DFT results

With r2SCAN+rVV10, we obtain for BaLaCuTe3 (Cmcm) a splitting of the top two valence bands of 0.00 eV. Calculations on Sc2Ni2Sn (Cmmm) with r²SCAN yield a modulus of rigidity (G) of 29 GPa and an elastic modulus of 79 GPa. With r²SCAN, we obtain for stannite-type Cu2CdSnSe4 a Fermi-level density of states g(EF) in the presence of SOC of 0.00 per eV per atom. With r²SCAN, we obtain for V4GaAsN2 (P-6m2) a real part of the dielectric constant at a wavelength of 633 nm of -0.39 and an absorptive part ε2 of the complex permittivity for 633 nm light of 20. Calculations on InGaGeAs2 (Imm2) with r2SCAN+rVV10 yield an enthalpy of formation of -0.26 eV atom⁻¹. With HSE06, we obtain for a S-on-N substitution (S_N) in Na5MoNO4 (Cmcm) (sublattice concentration 1/4) a ΔE_sub of -0.46 eV. Calculations on Li4Ni3Sn3Nb2O16 (Cm) with r2SCAN+U yield an energy above the ground-state hull of 40 meV/atom, a ρ of 5.38 g/cm3 and a formation energy per atom including spin-orbit coupling of -2.141 eV atom⁻¹. Calculations on TaNbPtAu (P4mm) with r²SCAN (remark: elastically unstable) yield a stiffness coefficient c11 of 207 GPa, a stiffness coefficient c12 of 290 GPa, a stiffness coefficient c13 of 174 GPa, a stiffness coefficient c33 of 286 GPa, a stiffness coefficient c44 of 93.2 GPa and a stiffness coefficient c66 of 79.8 GPa. Calculations on neutral La on the Cu site (La_Cu) in rhombohedral LaCuO3 (40-atom host supercell) with PBEsol+U yield a DOS within ~0.4 eV of EF of 0.226 states/eV per atom. With HSE06 + SOC, we obtain for hole carriers in matlockite-type PbIF a thermoelectric power at 300 K and a carrier density of 1e+18 cm⁻³ of 499 μV K⁻¹, a thermoelectric power at 300 K and a carrier density of 1e+19 cm⁻³ of 305 μV K⁻¹, a thermoelectric power at 300 K and a carrier density of 1e+20 cm⁻³ of 147 μV K⁻¹ and a thermoelectric power at 300 K and a carrier density of 1e+21 cm⁻³ of 94 μV K⁻¹. Calculations on LiTl2AgTe2 (Ibam) with r2SCAN+rVV10 yield a m*_DOS (electrons) of 0.53 mₑ, a NC (300 K) of 9.7e+18 cm^-3, an E_CB2 − E_CB1 of 0.83 eV, a hole effective mass mp* of 0.51 mₑ, a hole density-of-states effective mass of 2.2 mₑ and a VB effective density of states at 300 K of 8.1e+19 cm^-3. Calculations on U2RuGa8 (P4/mmm) with r²SCAN yield an enthalpy of formation of -0.43 eV atom⁻¹. With perturbation theory (r2SCAN), we obtain for Cu2HgSiTe4 (I-42m) (temperature: 600, bands: hse06, carriers: holes, doping: 19) an electronic contribution to the dielectric constant as entered in AMSET of 13.6. Calculations on NaBiWO4(SeO4) (I-4) with r²SCAN yield a modulus of rigidity (G) of 32.9 GPa, an elastic modulus of 87.1 GPa, a Poisson's ratio ν of 0.32, a ρ of 6.61 g/cm3, a bulk modulus of 81.2 GPa and a universal anisotropy index A^U of 0.40. Calculations on Sr4GeN4 (C2/c) with r²SCAN yield a root-mean-square displacement of nitrogen atoms along a at 298 K of 0.101 Å, a root mean square displacement (RMSD) of N along the crystallographic b axis at 298 K of 0.099 Å and an rms vibrational amplitude of nitrogen in the c direction at 298 K of 0.096 Å. With PET-OMat-S (machine-learned potential), we obtain for Ti4NiCu3 (Pmm2) a Hill-averaged shear modulus GH of 61.13 GPa, a Hill Young's modulus EH of 158.9 GPa, a polycrystalline Poisson's ratio ν (Hill average) of 0.299, a polycrystalline longitudinal sound velocity of 5.740 km/s, a transverse acoustic velocity vT in polycrystalline form of 3.072 km/s and a θD from the mean sound velocity of 422.6 K.